Calculated properties

Within DFT-r2SCAN, TiVC (space group I$\bar{4}$2d) is found to have a cell volume V (24 atoms) of 288.8 Å³.
Within r²SCAN+rVV10, AgPuSe2 (space group P-421m) is found to have a cell volume V of 203.5 Å³ and a number of atoms in the cell of 8.
Within DFT (LDA), ThCr2Si2-type ScCo$_2$Si$_2$ is found to have a cell volume V (Z = 2) of 128.7 Å³ and a volume per atom of 12.87 Å³.
Ga$_4$N$_3$P (space group Amm2) was studied in GFN1-xTB (tight binding), where its cell volume V equals 247.2 Å³ and its number of formula units Z equals 2.
Within PET-OMat-S (machine-learned potential), Pt$_4$PdFe$_7$ (space group P$\bar{1}$) is found to have a cell volume V (12 atoms) of 163.8 Å³.
Ba$_3$Sm$_4$O$_9$ (space group R3) was studied in DFT-r2SCAN, where its cell volume V (hexagonal axes, Z = 3) equals 876.5 Å³.
δ-Pd2Al3 (space group P-3m1) was studied in PET-OMat-S (machine-learned potential), where its cell volume V (Z = 1) equals 81.31 Å³ and its volume per atom equals 16.26 Å³.
B1 niobium carbide was studied in PET-OMat-S (machine-learned potential), where its cell volume V (8 atoms) equals 91.40 Å³.
Li$_2$FeGeSe$_4$ (space group Pmn2$_1$) was studied in PET-OMat-S (machine-learned potential), where its cell volume V (16 atoms) equals 380.7 Å³.
RbTlTe$_2$Se$_4$ (space group I$\bar{4}$2m) was studied in r²SCAN+rVV10, where its cell volume V (16 atoms) equals 495.2 Å³.
Ni$_3$CuAl$_6$ (space group P3m1) was studied in MACE-MPA-0 (machine-learned potential), where its cell volume V (10 atoms) equals 140.1 Å³.
Within DFT-PBEsol, Bi$_4$AsO$_4$Br (space group C2/m) is found to have a cell volume V of 391.1 Å³, a number of atoms in the cell of 20 and a volume per atom of 19.56 Å³.